Al4CS4 (Cmc21); PBEsol; unit cell volume: 705.7 Å³; number of formula units Z: 4
trigonal RbMnIO6 (#149); r2SCAN; unit cell volume: 140.7 Å³; number of formula units Z: 1
orthorhombic hafnium copper silicide (HfCuSi) (#62); PBE; unit cell volume (12 atoms): 183.5 Å³; volume per atom: 15.29 Å³
orthorhombic lead zinc selenide (Pb3ZnSe4) (#38); PBEsol; unit cell volume (16 atoms): 430.2 Å³